Crystal	Space group	Theory	ΔHf [eV per atom]
La5Zn2N2	Ima2	r²SCAN+rVV10	-0.80